First-principles data

Crystal	Space group	System	Theory	Remark	Result
RuTa₄	#87	-	r2SCAN	-	Re(ε) at 633 nm -2.9; imaginary dielectric function ε2(633 nm) 25
Ni₇Sr₉O₂₁	#1	-	r2SCAN+U shifted to the HSE06 gap	-	calculated blueshift of the absorption onset from the bandgap 0.08 eV; direct-transition absorption onset at α = 10 × 10⁴ cm⁻¹ 3.06 eV; linear absorption coefficient (direct transitions, 589 nm) 0.00 per μm; limiting efficiency of a 0.5-micrometre-thick solar cell based on the direct absorption spectrum 9.3 %
Cd3O2Cl2	P21/c	-	r2SCAN	-	energy above hull (E_hull) 0.0 meV atom⁻¹; cohesive energy per atom 2.95 eV atom⁻¹; D_calc 5.64 g/cm³
Pt₈Cr	#139	-	r2SCAN	-	elastic stiffness C11 358 GPa; elastic stiffness C12 197 GPa; elastic stiffness C13 220 GPa; elastic stiffness C33 333 GPa; elastic stiffness C44 87.1 GPa; elastic stiffness C66 61.3 GPa
Sr₆Sb₂AsBr₃	#12	-	r2SCAN	doubtful	average electron effective mass 0.29 m_0
ZnRh₂Mo	#123	neutral Rh on the Zn site, 32-atom supercell, referenced to the pure elements	PET-OMAD-S (machine-learned potential)	-	defect formation enthalpy ΔHf 1.3 eV
Be₂YRbCl₈	#148	-	r2SCAN+rVV10 shifted to the HSE06 gap	-	long-wavelength refractive index 1.73; electronic contribution to the dielectric constant 2.98; RI at 589 nm 1.75; birefringence in the long-wavelength limit 0.007; optical birefringence at 589 nm 0.009; reciprocal dispersive power 44
calcite-type GaBO3	R-3c	temperature: 300	Boltzmann equation in the hybrid HSE06	-	average lattice thermal conductivity at 300 K from the Boltzmann transport equation (HSE06) 15.65 W/(m·K); HSE06 lattice thermal conductivity along the least conductive direction at 300 K 15.5 W/(m·K); ratio of largest to smallest principal lattice thermal conductivity at 300 K from the phonon Boltzmann equation at the HSE06 level 1.02; mean relative phonon linewidth at 300 K (BTE, HSE06) 1.16 %; off-diagonal share of the lattice thermal conductivity at 300 K in an HSE06 BTE calculation 2.57 %
SnSr₅Si₂	#140	-	r2SCAN	-	density of states at the Fermi energy 0.15 per eV per atom
C₁₄H₂₆CuO₂₀S₂	#2	-	r2SCAN+rVV10	-	μ_0M_s 0.020 T
Nb(100) deposited on AlGaN₂(010) [wurtzite (10-10)]	-	-	r2SCAN+rVV10	this method failed a lab check: work of separation	interfacial work of separation 3.05 J m-2
CSe₂ (carbon diselenide)	#64	under 3 GPa pressure	r2SCAN	-	average electron effective mass 0.72 m_0